{"compound": "triclinic C12H22Cl2MgN10O6", "space_group": "P-1", "method": "r²SCAN+rVV10", "calculated energy band gap [eV]": 3.17}
{"compound": "orthorhombic Ta2NiB2", "space_group": "Immm", "method": "r²SCAN", "calculated energy band gap [eV]": 0.00}
{"compound": "In2B2Al3As7", "space_group": "R3m", "system": "-3% biaxial strain in the (0001) plane", "method": "GGA-PBEsol", "calculated energy band gap [eV]": 0.00}
{"compound": "FrBr2", "space_group": "I4/mmm", "method": "r²SCAN+rVV10", "calculated energy band gap [eV]": 2.12}
{"compound": "monoclinic La2MgPtSe5", "space_group": "P2_1", "method": "r²SCAN+rVV10", "calculated energy band gap [eV]": 1.12}
{"compound": "monoclinic Na(H3PO4)(HSO4)", "space_group": "P2_1", "method": "HSE", "calculated energy band gap [eV]": 7.85}
{"compound": "Na2LaReN4", "space_group": "Pmn21", "method": "HSE", "calculated energy band gap [eV]": 3.56}
{"compound": "orthorhombic RbBa2RuO5", "space_group": "Immm", "method": "HSE", "calculated energy band gap [eV]": 2.61}
{"compound": "cubic Ta2Mn13Co8B6", "space_group": "Fm-3m", "method": "r²SCAN", "calculated energy band gap [eV]": 0.00}
{"compound": "NaSmP2S6", "space_group": "P21/c", "method": "r²SCAN0", "remark": "4f levels left out", "calculated energy band gap [eV]": 4.76}
{"compound": "orthorhombic CaLa2Se4", "space_group": "Cmcm", "method": "HSE", "calculated energy band gap [eV]": 1.92}
{"compound": "triclinic Ba2Cu2F7", "space_group": "P-1", "method": "r²SCAN", "calculated energy band gap [eV]": 0.24}
{"compound": "monoclinic LiY2RuO6", "space_group": "C2/m", "method": "HSE", "calculated energy band gap [eV]": 2.25}
{"compound": "Ca2PbAlF9", "space_group": "P-1", "method": "r²SCAN+rVV10", "calculated energy band gap [eV]": 6.43}
{"compound": "orthorhombic SnGe3C6", "space_group": "Imm2", "method": "HSE", "calculated energy band gap [eV]": 0.00}
{"compound": "Rh4Ni2Pd3", "space_group": "Immm", "method": "PBEsol+DMFT", "calculated energy band gap [eV]": 0.00}